Simulation summary

Within r2SCAN, K2Sr(SO4)2 in R-3m is found to have a density-of-states mass of conduction electrons of 0.51 m₀, an effective density of states in the conduction band at room temperature of 9.1e+18 per cm³, an energy separation to the next conduction band of 0.78 eV, a hole eff. mass of 7.5 m₀, a density of states effective mass of holes of 9.0 m₀ and an effective density of states at the valence band edge at room temperature of 6.8e+20 per cm³.
V$_{4}$GaC$_{2}$As in P$\bar{6}$m2 was studied in r2SCAN, where its number of electrons in occupied 3d states per V atom equals 3.9, its normalized first moment of the occupied V 3d projected density of states about E$_{F}$ equals -2.81 eV, its number of electrons in occupied 4s states per Ga atom equals 1.2, its normalized first moment of the occupied Ga 4s projected density of states about E$_{F}$ equals -6.53 eV, its number of electrons in occupied 4p states per Ga atom equals 2.3 and its normalized first moment of the occupied Ga 4p projected density of states about E$_{F}$ equals -3.30 eV.
Within r2SCAN, tetragonal CuMgO2 in I41/amd, No. 141 (at 300 K) is found to have a κ$_{L}$ of 20 W/(m·K), a lattice thermal conductivity without isotope scattering of 21 W/(m·K), a lattice thermal conductivity at a grain size of 100 nm of 9.8 W/(m·K), a lattice thermal diffusivity of 6.0 mm²/s, a ρc_v of 3.43 MJ/(m³ K) and a heat-capacity-weighted anharmonic phonon linewidth as a percentage of frequency of 2.2.
the Ba$_{0.5}$Sr$_{0.5}$ZrO$_{3}$–BiLuO$_{3}$ heterointerface on Ba$_{0.5}$Sr$_{0.5}$ZrO$_{3}$(001) was studied in a dielectric-dependent hybrid + SOC, where its valence band offset (first layer relative to the second layer) equals -1.121 eV, its computed E$_{g}$(first layer) equals 5.496 eV and its computed E$_{g}$(second layer) equals 3.557 eV.
Within PBEsol, Cd substituting for Ag (site 1 of 3) in SrMg2Ag9 in C2/m (1 in 27) is found to have a substitution energy E$_{sub}$ of -0.11 eV.
Ti$_{8}$C$_{4}$Bi in C2/m was studied in r2SCAN, where its volume per atom equals 13.9 Å³ per atom.
BaPd(PO$_{4}$)$_{2}$ in R$\bar{3}$ was studied in r2SCAN, where its 298 K rms displacement ⟨u_c²⟩^(1/2) of barium atoms equals 0.120 Å, its Ba RMS displacement ⊥ c at 298 K equals 0.087 Å, its 298 K rms displacement ⟨u_c²⟩^(1/2) of palladium atoms equals 0.070 Å, its Pd RMS displacement ⊥ c at 298 K equals 0.054 Å, its 298 K rms displacement ⟨u_c²⟩^(1/2) of phosphorus atoms equals 0.074 Å and its P RMS displacement ⊥ c at 298 K equals 0.063 Å.
Within r2SCAN, Ca$_{2}$Ru$_{2}$C$_{3}$ in P2$_{1}$/c is found to have a g(E$_{F}$) of 0.31 per eV per atom.
Within r2SCAN, Ni$_{2}$TaSn in P6$_{3}$/mmc is found to have an average Bader charge of Ni of -0.68 e, an average Bader charge of Ta of 1.26 e and an average Bader charge of Sn of 0.10 e.
Ba vacancy in BaSrCu2Se2F2 in P4mm (in the growth that favours it most) was studied in r2SCAN with HSE06 band edges (remark: further charges may be stable), where its energy of formation for net charge -2 with the electron chemical potential at the VBM equals 2.17 eV.
Within rMS-RPBEl, EuFeCoP$_{2}$ in I$\bar{4}$m2 is found to have an electronic density of states near the Fermi level (within about 0.2 eV) of 0.675 states/eV per atom, a spin polarization near E$_{F}$ of 35.44 % and a highest spin magnetic moment among all atomic sites of 6.530 μB.
CoNiAs in Pnma was studied in MACE-MPA-0 (machine-learned potential), where its B$_{0}$ equals 181 GPa.